Within r²SCAN, Ba4Zn2Bi3Sb (space group Cm) is found to have a unit cell volume (20 atoms) of 761.8 Å³.
Ag12Al5In (space group P-62m) was studied in GAM, where its unit cell volume (18 atoms) equals 319.6 Å³.
Within r2SCAN+rVV10, MgLaNiSi2 (space group I-4m2) is found to have a volume of the unit cell (10 atoms) of 182.5 Å³.
LiBi2 (space group C2/m) was studied in r2SCAN+rVV10, where its unit cell volume (Z = 4) equals 348.8 Å³.
Within r2SCAN+rVV10, CsSb2ClF6 (space group Cm) is found to have a unit-cell volume (Z = 2) of 387.8 Å³.
CrTi3N4 (space group Pm-3m) was studied in GGA-PBE, where its unit cell volume (8 atoms) equals 75.12 Å³.
Hf2SnB (space group P63/mmc) was studied in r²SCAN, where its unit cell volume (Z = 2) equals 149.0 Å³.
Within rev-vdW-DF2, Zn2Ga2S2Se3 (space group P-3m1) is found to have a unit cell volume of 193.8 Å³, a number of formula units Z of 1 and a volume per atom of 21.53 Å³.
TiIrSi (space group Pnma) was studied in GGA-PBEsol, where its volume of the unit cell equals 171.3 Å³ and its number of atoms in the cell equals 12.
TlZrSe2 (space group P63/mmc) was studied in r²SCAN, where its conventional cell volume equals 205.0 Å³ and its number of atoms in the cell equals 8.
Within GGA-PBEsol, HfMoC (space group P3m1) is found to have a unit cell volume of 41.41 Å³, a number of atoms in the cell of 3 and a volume per atom of 13.80 Å³.
Na7Bi3 (space group I4/m) was studied in GGA-PBE, where its conventional cell volume (Z = 4) equals 1167 Å³ and its volume per atom equals 29.18 Å³.
NaBrO3 (space group P213) was studied in BEEF-vdW, where its volume of the unit cell (Z = 4) equals 323.2 Å³ and its volume per atom equals 16.16 Å³.
Within GGA-PBEsol, TaP (space group P63mc) is found to have a unit-cell volume (4 atoms) of 74.64 Å³.
O (space group Cmcm) was studied in vdW-DF-cx, where its unit cell volume equals 94.14 Å³ and its number of atoms in the cell equals 8.
K2NaTiOF5 (space group I4mm) was studied in SevenNet-l3i5+D3(BJ) (machine-learned potential), where its unit-cell volume (20 atoms) equals 294.2 Å³ and its volume per atom equals 14.71 Å³.